[r2SCAN+U] Fe1 Ni2 O6 Rh1 (space group R3, rhombohedral), at a temperature of 600 K: lattice thermal conductivity (a) = 6.1 W/(m K), lattice thermal conductivity (b) = 6.1 W/(m K), lattice thermal conductivity (c) = 6.0 W/(m K)